Calculated properties

Within r2SCAN, YPd$_{8}$Au$_{2}$ (C2/m) is found to have an ε$_{2}$^inter(0.5 eV) of 67, an ε$_{2}$^inter(0.75 eV) of 53, an ε$_{2}$^inter(1 eV) of 43, an ε$_{2}$^inter(1.25 eV) of 34, an ε$_{2}$^inter(1.5 eV) of 29 and an ε$_{2}$^inter(2 eV) of 21.

Within r2SCAN, NaPd4P2 (Cmmm) is found to have an ε$_{2}$^inter(0.5 eV) of 47, an ε$_{2}$^inter(0.75 eV) of 38, an ε$_{2}$^inter(1 eV) of 42, an ε$_{2}$^inter(1.25 eV) of 32, an ε$_{2}$^inter(1.5 eV) of 23 and an ε$_{2}$^inter(2 eV) of 15.

Pd7Bi (Fm-3m) was studied in r2SCAN, where its ε$_{2}$^inter(3 eV) equals 14 and its ε$_{2}$^inter(5 eV) equals 5.4.

Within r2SCAN, Pd$_{5}$SnAs (P4/mmm) is found to have an ε$_{2}$^inter(3 eV) of 10 and an ε$_{2}$^inter(5 eV) of 6.2.

Within r2SCAN, Sr3Cu2Zn4 (C2/m) is found to have an ε$_{2}$^inter(0.5 eV) of 98, an ε$_{2}$^inter(0.75 eV) of 59, an ε$_{2}$^inter(1 eV) of 32, an ε$_{2}$^inter(1.25 eV) of 23, an ε$_{2}$^inter(1.5 eV) of 16 and an ε$_{2}$^inter(2 eV) of 10.

Within r2SCAN, Ca$_{6}$Mg$_{5}$Ag (Cmmm) is found to have an ε$_{2}$^inter(0.5 eV) of 27, an ε$_{2}$^inter(0.75 eV) of 7.7, an ε$_{2}$^inter(1 eV) of 5.5, an ε$_{2}$^inter(1.25 eV) of 10, an ε$_{2}$^inter(1.5 eV) of 8.0 and an ε$_{2}$^inter(2 eV) of 7.4.

Sc$_{5}$Mg$_{4}$Hf (P4/mmm) was studied in r2SCAN, where its ε$_{2}$^inter(0.5 eV) equals 56, its ε$_{2}$^inter(0.75 eV) equals 43, its ε$_{2}$^inter(1 eV) equals 36, its ε$_{2}$^inter(1.25 eV) equals 25, its ε$_{2}$^inter(1.5 eV) equals 19 and its ε$_{2}$^inter(2 eV) equals 15.

Within r2SCAN, Ta$_{4}$Ni$_{2}$N (Fd$\bar{3}$m) is found to have an ε$_{2}$^inter(0.5 eV) of 47, an ε$_{2}$^inter(0.75 eV) of 47, an ε$_{2}$^inter(1 eV) of 40, an ε$_{2}$^inter(1.25 eV) of 31, an ε$_{2}$^inter(1.5 eV) of 25 and an ε$_{2}$^inter(2 eV) of 24.

Within r2SCAN, Zr2Au (C2/m) is found to have an ε$_{2}$^inter(3 eV) of 16 and an ε$_{2}$^inter(5 eV) of 7.9.

NbRh$_{2}$Ir (P4/mmm) was studied in r2SCAN, where its ε$_{2}$^inter(0.5 eV) equals 14, its ε$_{2}$^inter(0.75 eV) equals 31, its ε$_{2}$^inter(1 eV) equals 40, its ε$_{2}$^inter(1.25 eV) equals 40, its ε$_{2}$^inter(1.5 eV) equals 35 and its ε$_{2}$^inter(2 eV) equals 45.

SrEuMnO$_{4}$ (I4mm) was studied in r2SCAN+U, where its ε$_{2}$^inter(3 eV) equals 1.3 and its ε$_{2}$^inter(5 eV) equals 5.4.

Within r2SCAN, CaPt$_{4}$Ge$_{2}$ (P4$_{2}$/mnm) is found to have an ε$_{2}$^inter(3 eV) of 11 and an ε$_{2}$^inter(5 eV) of 6.0.